Computed values

* Li2Ga (space group Cmcm), -2% uniaxial strain along [010]: DFT-PBEsol N(E) within ~0.2 eV of E_F 0.235 states/eV per atom, elastic strain energy 0.918 meV/atom, tension-positive uniaxial stress -1.049 GPa
* Ta₃WCN₃ (space group No. 6): DFT-r2SCAN N(E) within ~0.2 eV of E_F 0.049 states/eV per atom
* PdIn (space group No. 221): SCAN N(E) within ~0.2 eV of E_F 0.309 states/eV per atom, average band velocity magnitude at E_F 11.15 10⁵ m/s
* Hg₂ZnTe₃ (space group No. 71), on the lattice of Cd2ZnTe3: DFT-r2SCAN N(E) within ~0.2 eV of E_F 0.527 states/eV per atom
* MnIrCoAl (space group F-43m), (110) surface, 8.3 Å film: DFT-PBEsol N(E) within ~0.2 eV of E_F 0.919 states/eV per atom, spin polarization P close to the Fermi level 29.51 %, largest local magnetic moment (spin contribution) 3.296 μ_B
* Mn2SSe2, sheet, two layers, turned 180°, Se over S: r²SCAN+rVV10 N(E) within ~0.2 eV of E_F 0.250 states/eV per atom, spin polarization P close to the Fermi level 99.99 %, largest local magnetic moment (spin contribution) 4.024 μ_B, interlayer binding energy of the bilayer 0.361 J m⁻²
* SrMg2Hg2 (space group I4/mmm), +2.4% biaxial strain in the (100) plane: BLYP (remark: doubtful: the k-mesh, or the interpolation on it, may be too coarse) N(E) within ~0.2 eV of E_F 0.594 states/eV per atom, elastic strain energy 2.839 meV/atom, average in-plane stress (tensile positive) 0.320 GPa
* Ta₃ZrN₄ (space group No. 187): r²SCAN-L N(E) within ~0.2 eV of E_F 0.290 states/eV per atom
* ZnPt₂In (space group No. 25): rMS-RPBEl N(E) within ~0.2 eV of E_F 0.265 states/eV per atom, average band velocity magnitude at E_F 10.62 10⁵ m/s
* Ti3SnC (space group Pm-3m): DFT (LDA) N(E) within ~0.2 eV of E_F 1.074 states/eV per atom, isotropic shear modulus μ (Hill approximation) 42.02 GPa, Young's modulus (Voigt–Reuss–Hill average) 116.5 GPa, stiffness matrix element C11 226.5 GPa, stiffness matrix element C12 144.0 GPa, stiffness matrix element C44 42.53 GPa
* MgYPdAu (space group No. 216): WC N(E) within ~0.2 eV of E_F 0.582 states/eV per atom, average band velocity magnitude at E_F 6.674 10⁵ m/s
* SnMo₂Se₄Te₂ (space group No. 156): r²SCAN+rVV10 N(E) within ~0.2 eV of E_F 0.164 states/eV per atom
* TiHf₂NbC₄ (space group No. 160), (112̄0) surface, 8.0 Å film: BEEF-vdW N(E) within ~0.2 eV of E_F 0.325 states/eV per atom
* AuCu₅Sn₂ (space group No. 139), on the lattice of AuCu5Ga2: WC N(E) within ~0.2 eV of E_F 0.268 states/eV per atom
* CaFe2C2 (space group I4/mmm): DFT-r2SCAN N(E) within ~0.2 eV of E_F 0.504 states/eV per atom
* BaIrNiAu (space group No. 160): DFT-r2SCAN N(E) within ~0.2 eV of E_F 0.538 states/eV per atom, average band velocity magnitude at E_F 3.652 10⁵ m/s, unscreened plasma energy averaged over polarisation directions 3.218 eV, intraband plasma frequency ω_p (E ∥ ab) 3.756 eV, intraband plasma frequency ω_p (E ∥ c) 1.685 eV, ρ_0λ averaged over transport directions 20.50 10⁻¹⁶ Ω m²
* LaIrGe (space group No. 198), (001) surface, 9.7 Å film: DFT-r2SCAN N(E) within ~0.2 eV of E_F 0.589 states/eV per atom
* VTaP₂ (space group No. 164), on the lattice of VWP2: DFT-PBEsol N(E) within ~0.2 eV of E_F 0.469 states/eV per atom, unscreened plasma energy averaged over polarisation directions 3.388 eV, intraband plasma frequency ω_p (E ∥ ab) 3.419 eV, ρ_0λ averaged over transport directions 15.78 10⁻¹⁶ Ω m², ab-plane ρ × λ 15.23 10⁻¹⁶ Ω m², bulk resistivity × MFP, c direction 17.01 10⁻¹⁶ Ω m²
* Ti₂NbMg (space group No. 123): WC N(E) within ~0.2 eV of E_F 1.277 states/eV per atom, average band velocity magnitude at E_F 2.600 10⁵ m/s
* Zr₂NiPb (space group No. 11), on the lattice of Zr2NiGe: DFT-PBEsol N(E) within ~0.2 eV of E_F 0.974 states/eV per atom
* La₂Y₂PSbBi₂ (space group No. 10), -1.2% biaxial strain in the (100) plane: optB88-vdW N(E) within ~0.2 eV of E_F 0.155 states/eV per atom
* ordered MnSe₀.₅Te₀.₅ (space group No. 59), +3% biaxial strain in the (001) plane, other dimensions held: DFT-PBEsol (remark: not the ground state) N(E) within ~0.2 eV of E_F 0.627 states/eV per atom, spin polarization P close to the Fermi level -24.01 %, largest local magnetic moment (spin contribution) 3.953 μ_B, elastic strain energy 12.60 meV/atom, average in-plane stress (tensile positive) 3.535 GPa
* ScAg₅ (space group No. 12): SG4 N(E) within ~0.2 eV of E_F 0.477 states/eV per atom
* Lu₂ZnSi (space group No. 123): DFT-r2SCAN (remark: doubtful) N(E) within ~0.2 eV of E_F 0.451 states/eV per atom
* MgAu₂ZnIn (space group No. 156): vdW-DF3-opt1 N(E) within ~0.2 eV of E_F 0.262 states/eV per atom
* NbV₅W₄ (space group No. 123), (110) surface, 8.6 Å film: r²SCAN+SOC N(E) within ~0.2 eV of E_F 0.971 states/eV per atom
* Hf2ZrC3 (space group I4/mmm): DFT-r2SCAN N(E) within ~0.2 eV of E_F 0.120 states/eV per atom, unscreened plasma energy averaged over polarisation directions 3.344 eV, intraband plasma frequency ω_p (E ∥ ab) 3.307 eV, intraband plasma frequency ω_p (E ∥ c) 3.417 eV, ρ_0λ averaged over transport directions 31.03 10⁻¹⁶ Ω m², ab-plane ρ × λ 32.07 10⁻¹⁶ Ω m²
* Hf₂SiN (space group No. 71): DFT-HSE06 N(E) within ~0.2 eV of E_F 0.344 states/eV per atom, average band velocity magnitude at E_F 5.688 10⁵ m/s
* PdAu₂In₄ (space group No. 166): vdW-DF-C09 N(E) within ~0.2 eV of E_F 0.371 states/eV per atom
* silver metagermanate (space group No. 44): DFT-PBEsol N(E) within ~0.2 eV of E_F 0.070 states/eV per atom
* Ba2IrPtIn4 (space group Amm2), +2% uniaxial strain along [010], other dimensions held: DFT-r2SCAN (remark: doubtful) N(E) within ~0.2 eV of E_F 0.382 states/eV per atom
* Ta₃Mo₄ (space group No. 139): DFT-PBEsol N(E) within ~0.2 eV of E_F 0.512 states/eV per atom